First-principles data

According to r2SCAN+U, K₄NaO₁₂Pu₃ (C2/m) has an O 2p electron count per atom (filled states) of 4.6 and a barycentre of the filled part of the O 2p band referenced to the valence band edge E_v of -2.73 eV. At the r2SCAN level, quadruple perovskite Cu₃O₁₂Ru₄Sr shows a bulk elastic modulus of 234 GPa. At the the Bethe-Salpeter equation (on r2SCAN's bands) level, BiNbO4 (Pbcn) shows a lowest singlet exciton binding energy from the Bethe–Salpeter equation of 0.344 eV, an exciton singlet–triplet splitting of 27.3 meV, a polarization-maximized oscillator strength of the lowest bright excitonic transition of 1.06 per nm³, a total oscillator strength f_tot of the first bright exciton of 0.35 per nm³, an E(first non-dark singlet) − E(S_1) of 78 meV and a splitting between the lowest singlet and the lowest bright exciton of 78 meV. At the r2SCAN level, YRhGa3Ge (I4mm) shows a volume of 18.4 Å³/atom. At the r2SCAN+rVV10 level, AgIn₅S₄Se₄ (P4̄2m) (calculated at 600 K) shows a median speed of heat-carrying phonons along the highest-κ direction of 1.1 km/s and a τ_median of heat carriers along the axis of largest κ of 3.8 ps. At the r2SCAN level, Ge₆Tc₇U₄ (Im3̄m) shows an average net Bader charge per U atom of 1.38 e, an average net Bader charge per Tc atom of -0.32 e and an average net Bader charge per Ge atom of -0.55 e. At the HSE06 level, the La 3d5/2 core level of tetragonal LaO₄V (I4₁/amd) shows a core-electron binding energy (CEBE) measured from the VB top of 827.01 eV. According to r2SCAN+rVV10, ordered Cs₁.₅Na₀.₅NpS₃ (C2/m) has an effective mass of electrons along the crystallographic a axis of 4.9 mₑ. According to BEEF-vdW, MoRu₇ (P6̄m2) has a volume of 14.1 Å³/atom. According to r2SCAN+rVV10, Zn2Sn2SbP3 (C2) has a convex hull distance ΔE_hull of 32 meV atom⁻¹, a crystal binding energy relative to isolated atoms of 3.15 eV per atom, a ρ of 4.98 g/cm³ and a formation energy E_f calculated with spin–orbit coupling (SOC) of -0.187 eV per atom. At the PBEsol level, ordered Zn₀.₂Hg₀.₈S₀.₈Te₀.₂ (I4̄) shows a frequency of the lowest Γ-point optical mode (negative values denote imaginary frequencies) of 26.19 1/cm. At the HSE06 level, K3Ag2FeF9 (C2/m) shows a calculated smallest direct band-gap energy E_g,dir of 0.71 eV. At the PBEsol level, GaHf₅Sn₃ (P6₃/mcm) shows a volume of 20.2 Å³/atom. According to r2SCAN, Co₃GaMn₂ (Cmmm) has a bulk elastic modulus of 165 GPa. According to r2SCAN+U, Li4Cr2Si3O10 (C2/c) has a magnetic moment per atom of 0.00 μB per atom. According to HSE06, ReTi₂V₉ (Cmmm) ((010) plane strained biaxially by +2%) has a calculated bandgap energy of 0.00 eV. At the r2SCAN level, Al₆Mg₂Rh (P3̄m1) shows a g(E_F) of 0.32 per eV per atom. According to r2SCAN+U+rVV10, CsTi2Cl7 (P21/m) (at 300 K) has a frequency at which the normalised accumulated lattice thermal conductivity for 100 nm crystallites reaches 50% of 38 1/cm and a frequency at which the normalised accumulated lattice thermal conductivity for 100 nm crystallites reaches 90% of 296 1/cm. According to r2SCAN, BCsN₂Na₂ (I4/mmm) has a convex hull distance ΔE_hull of 0.0 meV atom⁻¹, a crystal binding energy relative to isolated atoms of 3.74 eV per atom and a ρ of 3.63 g/cm³. At the HSE06 level, the (C_Si–Ga_Si) defect complex in 4H-CSi shows a binding energy of the complex for C_Si× + Ga_Si× ⇌ (C_Si-Ga_Si)× (positive = bound) of 0.29 eV and a binding energy of the complex for C_Si× + Ga_Si′ ⇌ (C_Si-Ga_Si)′ (positive = bound) of 0.07 eV. According to r2SCAN, CdHg₄MgS₆ (Cm) (+1.6% axial strain in the [100] direction) has a hole conductivity effective mass (directional harmonic mean) of 0.285 mₑ, an energy relative to the unstrained structure of 0.903 meV atom⁻¹ and an applied uniaxial stress (σ > 0 for tension) of 0.757 GPa. At the r2SCAN level, HfS₈V₄ (P6₃/mmc) shows an electric field gradient V_zz at Hf of -23.0 ×10²¹ V/m², a hafnium electric field gradient (EFG) asymmetry parameter of 0.02, a size of the Hf NMR quadrupolar coupling C_Q of 1876 MHz and a highest-frequency Hf NQR line of 402 MHz. At the r2SCAN + SOC level, S₂Ta₃ (Aem2) (remark: The undoped crystal's own electrons and holes change the coefficient by 10 μV/K or more up to 10²⁰ per cm³ at 300 K, up to 10²⁰ at 600 K and up to 10²¹ at 900 K, and the second set's often at heavier doping and lower temperature too. Those values hang on the overlap, and on giving electrons and holes the same relaxation time. r2SCAN can close a real gap. HSE06 gives these bands no gap) shows an undoped electrical conductivity over relaxation time at 300 K of 5.6 ×10¹⁸ per Ω m s, an undoped electrical conductivity over relaxation time at 600 K of 8.9 ×10¹⁸ per Ω m s and an undoped electrical conductivity over relaxation time at 900 K of 12 ×10¹⁸ per Ω m s. According to r2SCAN, Sr6Sn2N (P-3m1) has a saturation magnetization of 0.040 T.